Simulation summary

Calculations on CaAu₃Ga (#205) with DFT-r2SCAN yield a cell volume of 777.6 Å³, a number of formula units Z of 8 and a volume per atom of 19.44 Å³.
Calculations on PdNiSn (#129) with DFT-PBEsol yield a conventional cell volume of 93.68 Å³ and a number of formula units Z of 2.
With DFT-PBEsol, we obtain for YRhCuSi₂ (#119) a unit cell volume (Z = 2) of 157.0 Å³.
With SevenNet-0 (machine-learned potential), we obtain for Nb₃W₂V (#123) a cell volume of 100.0 Å³ and a number of formula units Z of 1.
Calculations on Cs₂Rb₃Na₂Ag₈V₅O₂₀ (#5) with r2SCAN+rVV10 yield a unit cell volume of 1265 Å³ and a number of atoms in the cell of 80.
Calculations on Mg₄Fe₈(SO₄)₇(SeO₄)F₈ (#1) with r2SCAN+U yield a unit cell volume of 733.2 Å³ and a number of formula units Z of 1.
Calculations on Zn₈FeGa₃O₉N₃ (#1) with DFT-r2SCAN yield a unit cell volume of 282.7 Å³ and a number of atoms in the cell of 24.
Calculations on Hf₂N₂S (#164) with DFT-r2SCAN yield a cell volume V (Z = 1) of 71.20 Å³.
With DFT-r2SCAN, we obtain for LiPt₃B (#189) a unit cell volume of 217.8 Å³ and a number of atoms in the cell of 15.
With DFT-r2SCAN, we obtain for YSbSi₂As₈Te₆ (#2) a volume of the unit cell (Z = 2) of 1182 Å³.
With PET-OMat-S (machine-learned potential), we obtain for SrCuO2 (Cmcm) a conventional cell volume (16 atoms) of 235.6 Å³.
With SevenNet-0 (machine-learned potential), we obtain for Ta₃NbSe₁₀ (#25) a volume of the unit cell of 374.4 Å³ and a number of atoms in the cell of 14.
With r2SCAN+D3(BJ)-ATM, we obtain for AuCu (#141) a volume of the conventional unit cell (8 atoms) of 116.2 Å³.
Calculations on Li₂TaBiO₆ (#146) with rev-vdW-DF2 yield a cell volume V (hexagonal axes) of 335.8 Å³ and a number of atoms in the cell of 30.
Calculations on SnSiGe₂ (#24) with DFT-PBEsol yield a unit-cell volume of 395.5 Å³ and a number of formula units Z of 4.
Calculations on PbSiSb₂ (#160) with DFT (LDA) yield a unit cell volume (hexagonal axes) of 400.8 Å³, a number of atoms in the cell of 12 and a volume per atom of 33.40 Å³.
Calculations on Cs4NCl (P-43m) with DFT-r2SCAN yield a unit cell volume (Z = 1) of 385.5 Å³.
Calculations on dinickel germanide (Ni₂Ge) (#194) with PET-OMat-S (machine-learned potential) yield a unit cell volume of 71.08 Å³, a number of formula units Z of 2 and a volume per atom of 11.85 Å³.
With DFT-PBEsol, we obtain for KCd₂InSe₄ (#121) (remark: doubtful: it relaxed to a cell whose proportions differ from the given one's by over 8%) a unit cell volume (16 atoms) of 491.1 Å³.
Calculations on BeY₂As₂Te (#187) with PW91 yield a cell volume V of 177.7 Å³ and a number of atoms in the cell of 6.
Calculations on Pt₂SSeTe₂ (#8) with optPBE-vdW yield a unit cell volume (12 atoms) of 275.7 Å³ and a volume per atom of 22.98 Å³.
With DFT-r2SCAN, we obtain for ZrTa₂C (#65) a conventional cell volume of 130.1 Å³ and a number of atoms in the cell of 8.
Calculations on LiMn2Cr3O8 (R3m) with r2SCAN+U yield a volume of the unit cell (hexagonal axes) of 436.0 Å³ and a number of formula units Z of 3.
Calculations on Si5C3 (P-43m) with optB88-vdW yield a unit-cell volume (8 atoms) of 104.4 Å³ and a volume per atom of 13.05 Å³.